AsSb3Se2Te4 (space group R3m) by PET-OMat-S+D3(BJ) (machine-learned potential) => unit cell volume (hexagonal axes) 868.6 Å³, number of atoms in the cell 30
alpha-Rb₂Te (space group Pnma) by GGA-PBEsol => unit cell volume (12 atoms) 536.3 Å³
ordered Ge₀.₅SiSn₀.₅C (space group P3m1) by PBE+D3 => conventional cell volume (6 atoms) 94.33 Å³
HgSiN₂ (space group I-42d) by LDA => unit cell volume (Z = 4) 188.2 Å³